Simulation summary

r²SCAN predicts that Tc2RuP4 (technetium ruthenium phosphide) in C2/m, no. 12 has a unit cell volume of 198.0 Å³, a number of atoms in the cell of 14 and a volume per atom of 14.14 Å³.

r²SCAN predicts that Ba2Fe6O11 (barium iron oxide) in Pnnm, no. 58 has a unit cell volume (Z = 4) of 1056 Å³.